Simulation summary

crystal  space group  theory  remark  result
monoclinic AuRbI3  C2/m, monoclinic  HSE06+SOC  -  intrinsic conductivity per unit relaxation time (σ/τ) at T = 600 K 0.0061 ×10¹⁸ per Ω m s; intrinsic conductivity per unit relaxation time (σ/τ) at T = 900 K 0.12 ×10¹⁸ per Ω m s
paraelectric SbSI  -  r2SCAN+SOC  -  σ_a/τ (undoped, 900 K) 0.00012 ×10¹⁸ per Ω m s; σ_bb/τ at zero doping and T = 900 K 0.0010 ×10¹⁸ per Ω m s; conductivity-to-relaxation-time ratio (undoped, c direction, 900 K) 0.00045 ×10¹⁸ per Ω m s
triclinic CrCa2N3  P-1, triclinic  r2SCAN+SOC  The undoped crystal's own electrons and holes change the coefficient by 10 μV/K or more up to 10¹⁹ per cm³ at 900 K, and the second set's often at heavier doping and lower temperature too. Those values, of which some even have their sign reversed, hang on the gap, and on giving electrons and holes the same relaxation time. r2SCAN usually makes a gap too narrow. HSE06 gives these bands a gap of 2.04 eV  intrinsic electrical conductivity in the most conductive direction divided by the relaxation time at 600 K 0.0010 ×10¹⁸ per Ω m s; intrinsic electrical conductivity in the most conductive direction divided by the relaxation time at 900 K 0.043 ×10¹⁸ per Ω m s; σ_2/τ (undoped, 600 K) 0.00064 ×10¹⁸ per Ω m s; σ_2/τ (undoped, 900 K) 0.026 ×10¹⁸ per Ω m s; σ/τ (no doping, third principal direction, T = 600 K) 0.00037 ×10¹⁸ per Ω m s; σ/τ (no doping, third principal direction, T = 900 K) 0.015 ×10¹⁸ per Ω m s
tetragonal ordered Hg0.5Zn0.5Te  I-42d, tetragonal  HSE06+SOC  -  intrinsic conductivity per unit relaxation time (σ/τ) at T = 600 K 0.0014 ×10¹⁸ per Ω m s; intrinsic conductivity per unit relaxation time (σ/τ) at T = 900 K 0.031 ×10¹⁸ per Ω m s
monoclinic CdAg2GeTeSe3  Cm, monoclinic  r2SCAN+SOC  The undoped crystal's own electrons and holes change the coefficient by 10 μV/K or more up to 10¹⁸ per cm³ at 300 K, up to 10¹⁹ at 600 K and up to 10²⁰ at 900 K, and the second set's often at heavier doping and lower temperature too. Those values, of which some even have their sign reversed, hang on the gap, and on giving electrons and holes the same relaxation time. r2SCAN usually makes a gap too narrow. HSE06 gives these bands a gap of 0.65 eV  intrinsic electrical conductivity in the most conductive direction divided by the relaxation time at 300 K 0.058 ×10¹⁸ per Ω m s; intrinsic electrical conductivity in the most conductive direction divided by the relaxation time at 600 K 0.75 ×10¹⁸ per Ω m s; intrinsic electrical conductivity in the most conductive direction divided by the relaxation time at 900 K 2.1 ×10¹⁸ per Ω m s; σ_2/τ (undoped, 300 K) 0.036 ×10¹⁸ per Ω m s; σ_2/τ (undoped, 600 K) 0.48 ×10¹⁸ per Ω m s; σ_2/τ (undoped, 900 K) 1.4 ×10¹⁸ per Ω m s
β-RuP4  -  HSE06+SOC  -  intrinsic electrical conductivity in the most conductive direction divided by the relaxation time at 900 K 0.00012 ×10¹⁸ per Ω m s; σ_2/τ (undoped, 900 K) 6.9e-05 ×10¹⁸ per Ω m s; σ/τ (no doping, third principal direction, T = 900 K) 5.9e-05 ×10¹⁸ per Ω m s
CuBSeS  Cc  r2SCAN+SOC  -  intrinsic electrical conductivity in the most conductive direction divided by the relaxation time at 900 K 0.00025 ×10¹⁸ per Ω m s; σ_2/τ (undoped, 900 K) 0.00019 ×10¹⁸ per Ω m s; σ/τ (no doping, third principal direction, T = 900 K) 0.00013 ×10¹⁸ per Ω m s
monoclinic CdCu2SiSe3S  Cm, monoclinic  r2SCAN+SOC  The undoped crystal's own electrons and holes change the coefficient by 10 μV/K or more up to 10¹⁸ per cm³ at 900 K, and the second set's often at heavier doping and lower temperature too. Those values hang on the gap, and on giving electrons and holes the same relaxation time. r2SCAN usually makes a gap too narrow. HSE06 gives these bands a gap of 1.64 eV  intrinsic conductivity per unit relaxation time (σ/τ) at T = 600 K 0.00093 ×10¹⁸ per Ω m s; intrinsic conductivity per unit relaxation time (σ/τ) at T = 900 K 0.034 ×10¹⁸ per Ω m s
TiPdSi  Pnma  r2SCAN+SOC  The undoped crystal's own electrons and holes change the coefficient by 10 μV/K or more up to 10²¹ per cm³ at 300 K, up to 10²¹ at 600 K and up to 10²¹ at 900 K, and the second set's often at heavier doping and lower temperature too. Those values hang on the overlap, and on giving electrons and holes the same relaxation time. HSE06 gives these bands no gap  intrinsic conductivity per unit relaxation time (σ/τ) at T = 300 K 21 ×10¹⁸ per Ω m s; intrinsic conductivity per unit relaxation time (σ/τ) at T = 600 K 29 ×10¹⁸ per Ω m s; intrinsic conductivity per unit relaxation time (σ/τ) at T = 900 K 37 ×10¹⁸ per Ω m s
tetragonal Ag3PSe4  I-42m, tetragonal  HSE06+SOC  -  σ_a/τ (undoped, 900 K) 0.0041 ×10¹⁸ per Ω m s; conductivity-to-relaxation-time ratio (undoped, c direction, 900 K) 0.0035 ×10¹⁸ per Ω m s
HgZnSeS  R3m  r2SCAN+SOC  The undoped crystal's own electrons and holes change the coefficient by 10 μV/K or more up to 10¹⁸ per cm³ at 600 K and up to 10¹⁹ at 900 K, and the second set's often at heavier doping and lower temperature too. Those values hang on the gap, and on giving electrons and holes the same relaxation time. r2SCAN usually makes a gap too narrow. HSE06 gives these bands a gap of 1.18 eV  σ_a/τ (undoped, 600 K) 0.011 ×10¹⁸ per Ω m s; σ_a/τ (undoped, 900 K) 0.15 ×10¹⁸ per Ω m s; conductivity-to-relaxation-time ratio (undoped, c direction, 600 K) 0.011 ×10¹⁸ per Ω m s; conductivity-to-relaxation-time ratio (undoped, c direction, 900 K) 0.14 ×10¹⁸ per Ω m s
tetragonal BiInPd2Zr2  I-42d, tetragonal  r2SCAN+SOC  The undoped crystal's own electrons and holes change the coefficient by 10 μV/K or more up to 10¹⁹ per cm³ at 600 K and up to 10²⁰ at 900 K, and the second set's often at heavier doping and lower temperature too. Those values, of which some even have their sign reversed, hang on the gap, and on giving electrons and holes the same relaxation time. HSE06 gives these bands a gap of 0.56 eV  σ_a/τ (undoped, 300 K) 0.00038 ×10¹⁸ per Ω m s; σ_a/τ (undoped, 600 K) 0.12 ×10¹⁸ per Ω m s; σ_a/τ (undoped, 900 K) 0.99 ×10¹⁸ per Ω m s; conductivity-to-relaxation-time ratio (undoped, c direction, 300 K) 0.00038 ×10¹⁸ per Ω m s; conductivity-to-relaxation-time ratio (undoped, c direction, 600 K) 0.11 ×10¹⁸ per Ω m s; conductivity-to-relaxation-time ratio (undoped, c direction, 900 K) 0.90 ×10¹⁸ per Ω m s
monoclinic ZrCu2TeSeS  C2/m, monoclinic  HSE06+SOC  -  intrinsic conductivity per unit relaxation time (σ/τ) at T = 600 K 0.0069 ×10¹⁸ per Ω m s; intrinsic conductivity per unit relaxation time (σ/τ) at T = 900 K 0.11 ×10¹⁸ per Ω m s
In3AsTe3  Cm  r2SCAN+SOC  The undoped crystal's own electrons and holes change the coefficient by 10 μV/K or more up to 10¹⁸ per cm³ at 300 K, up to 10¹⁹ at 600 K and up to 10²⁰ at 900 K, and the second set's often at heavier doping and lower temperature too. Those values, of which some even have their sign reversed, hang on the gap, and on giving electrons and holes the same relaxation time. r2SCAN usually makes a gap too narrow. HSE06 gives these bands a gap of 0.37 eV  intrinsic conductivity per unit relaxation time (σ/τ) at T = 300 K 0.17 ×10¹⁸ per Ω m s; intrinsic conductivity per unit relaxation time (σ/τ) at T = 600 K 0.99 ×10¹⁸ per Ω m s; intrinsic conductivity per unit relaxation time (σ/τ) at T = 900 K 2.3 ×10¹⁸ per Ω m s
orthorhombic HfP2  Pnma, orthorhombic  r2SCAN+SOC  The undoped crystal's own electrons and holes change the coefficient by 10 μV/K or more up to 10²¹ per cm³ at 300 K, up to 10²¹ at 600 K and up to 10²¹ at 900 K, and the second set's often at heavier doping and lower temperature too. Those values, of which some even have their sign reversed, hang on the overlap, and on giving electrons and holes the same relaxation time. r2SCAN can close a real gap. HSE06 gives these bands no gap  σ_a/τ (undoped, 300 K) 120 ×10¹⁸ per Ω m s; σ_a/τ (undoped, 600 K) 110 ×10¹⁸ per Ω m s; σ_a/τ (undoped, 900 K) 110 ×10¹⁸ per Ω m s; σ_bb/τ at zero doping and T = 300 K 95 ×10¹⁸ per Ω m s; σ_bb/τ at zero doping and T = 600 K 98 ×10¹⁸ per Ω m s; σ_bb/τ at zero doping and T = 900 K 100 ×10¹⁸ per Ω m s
monoclinic SnNS  P2_1/c, monoclinic  HSE06+SOC  -  intrinsic conductivity per unit relaxation time (σ/τ) at T = 900 K 0.00015 ×10¹⁸ per Ω m s
orthorhombic TiAsTe  Immm, orthorhombic  HSE06+SOC  -  conductivity-to-relaxation-time ratio (undoped, c direction, 300 K) 31 ×10¹⁸ per Ω m s; conductivity-to-relaxation-time ratio (undoped, c direction, 600 K) 33 ×10¹⁸ per Ω m s; conductivity-to-relaxation-time ratio (undoped, c direction, 900 K) 36 ×10¹⁸ per Ω m s
tetragonal BaSe2S  P-42_1m, tetragonal  HSE06+SOC  -  intrinsic conductivity per unit relaxation time (σ/τ) at T = 900 K 9.2e-05 ×10¹⁸ per Ω m s
orthorhombic Ru2Ge3  -  r2SCAN+SOC  The undoped crystal's own electrons and holes change the coefficient by 10 μV/K or more up to 10¹⁸ per cm³ at 600 K and up to 10¹⁹ at 900 K, and the second set's often at heavier doping and lower temperature too. Those values hang on the gap, and on giving electrons and holes the same relaxation time. In the DFT code and without spin-orbit coupling, HSE06 gives these bands a gap of 0.87 eV  intrinsic conductivity per unit relaxation time (σ/τ) at T = 300 K 0.00010 ×10¹⁸ per Ω m s; intrinsic conductivity per unit relaxation time (σ/τ) at T = 600 K 0.045 ×10¹⁸ per Ω m s; intrinsic conductivity per unit relaxation time (σ/τ) at T = 900 K 0.39 ×10¹⁸ per Ω m s
hexagonal Cu3Pt9B5  P-62m, hexagonal  r2SCAN+SOC  The undoped crystal's own electrons and holes change the coefficient by 10 μV/K or more up to 10²¹ per cm³ at 300 K, up to 10²¹ at 600 K and up to 10²¹ at 900 K, and the second set's often at heavier doping and lower temperature too. Those values, of which some even have their sign reversed, hang on the overlap, and on giving electrons and holes the same relaxation time. r2SCAN can close a real gap. HSE06 gives these bands no gap  σ_a/τ (undoped, 300 K) 66 ×10¹⁸ per Ω m s; σ_a/τ (undoped, 600 K) 68 ×10¹⁸ per Ω m s; σ_a/τ (undoped, 900 K) 70 ×10¹⁸ per Ω m s; conductivity-to-relaxation-time ratio (undoped, c direction, 300 K) 390 ×10¹⁸ per Ω m s; conductivity-to-relaxation-time ratio (undoped, c direction, 600 K) 390 ×10¹⁸ per Ω m s; conductivity-to-relaxation-time ratio (undoped, c direction, 900 K) 400 ×10¹⁸ per Ω m s
monoclinic Bi4Sc2Sr3  C2/m, monoclinic  r2SCAN+SOC  The undoped crystal's own electrons and holes change the coefficient by 10 μV/K or more up to 10¹⁸ per cm³ at 300 K, up to 10²⁰ at 600 K and up to 10²⁰ at 900 K, and the second set's often at heavier doping and lower temperature too. Those values hang on the gap, and on giving electrons and holes the same relaxation time. r2SCAN usually makes a gap too narrow  intrinsic electrical conductivity in the most conductive direction divided by the relaxation time at 300 K 0.060 ×10¹⁸ per Ω m s; intrinsic electrical conductivity in the most conductive direction divided by the relaxation time at 600 K 1.5 ×10¹⁸ per Ω m s; intrinsic electrical conductivity in the most conductive direction divided by the relaxation time at 900 K 4.7 ×10¹⁸ per Ω m s; σ_2/τ (undoped, 300 K) 0.021 ×10¹⁸ per Ω m s; σ_2/τ (undoped, 600 K) 0.51 ×10¹⁸ per Ω m s; σ_2/τ (undoped, 900 K) 1.7 ×10¹⁸ per Ω m s
rhombohedral Sn2AgTeS3  R-3m, rhombohedral  HSE06+SOC  -  intrinsic conductivity per unit relaxation time (σ/τ) at T = 300 K 0.00021 ×10¹⁸ per Ω m s; intrinsic conductivity per unit relaxation time (σ/τ) at T = 600 K 0.078 ×10¹⁸ per Ω m s; intrinsic conductivity per unit relaxation time (σ/τ) at T = 900 K 0.70 ×10¹⁸ per Ω m s
orthorhombic Si2Se  Cmcm, orthorhombic  r2SCAN+SOC  The undoped crystal's own electrons and holes change the coefficient by 10 μV/K or more up to 10¹⁹ per cm³ at 300 K, up to 10²⁰ at 600 K and up to 10²⁰ at 900 K, and the second set's often at heavier doping and lower temperature too. Those values, of which some even have their sign reversed, hang on the gap, and on giving electrons and holes the same relaxation time. r2SCAN usually makes a gap too narrow. HSE06 gives these bands a gap of 0.50 eV  intrinsic conductivity per unit relaxation time (σ/τ) at T = 300 K 0.59 ×10¹⁸ per Ω m s; intrinsic conductivity per unit relaxation time (σ/τ) at T = 600 K 2.7 ×10¹⁸ per Ω m s; intrinsic conductivity per unit relaxation time (σ/τ) at T = 900 K 5.4 ×10¹⁸ per Ω m s
orthorhombic PbAg2GeS4  Ama2, orthorhombic  r2SCAN+SOC  The undoped crystal's own electrons and holes change the coefficient by 10 μV/K or more up to 10¹⁸ per cm³ at 900 K, and the second set's often at heavier doping and lower temperature too. Those values hang on the gap, and on giving electrons and holes the same relaxation time. r2SCAN usually makes a gap too narrow  σ_a/τ (undoped, 600 K) 1.7e-05 ×10¹⁸ per Ω m s; σ_a/τ (undoped, 900 K) 0.0022 ×10¹⁸ per Ω m s; σ_bb/τ at zero doping and T = 600 K 3e-05 ×10¹⁸ per Ω m s; σ_bb/τ at zero doping and T = 900 K 0.0038 ×10¹⁸ per Ω m s; conductivity-to-relaxation-time ratio (undoped, c direction, 600 K) 2.6e-05 ×10¹⁸ per Ω m s; conductivity-to-relaxation-time ratio (undoped, c direction, 900 K) 0.0030 ×10¹⁸ per Ω m s